Computed values

Calculations on CaAl2As2O7 (space group R32) with r2SCAN yield a Frohlich binding (hole) of 535 meV and a Frohlich binding (electron) of 235 meV.
With r2SCAN, we obtain for beryllium cadmium tin phosphide (BeCdSn₂P₄) (space group No. 82) a Frohlich binding (hole) of 8 meV and a Frohlich binding (electron) of 7 meV.
Calculations on ZnCu₂SiSeS₃ (space group No. 8) with r2SCAN yield a Frohlich binding (hole) of 24 meV and a Frohlich binding (electron) of 12 meV.
Calculations on scheelite-type BaMoO4 (space group I41/a) with r2SCAN yield a Frohlich binding (hole) of 310 meV and a Frohlich binding (electron) of 259 meV.
With r2SCAN, we obtain for rhombohedral YOF (space group R-3m) a Frohlich binding (hole) of 435 meV and a Frohlich binding (electron) of 299 meV.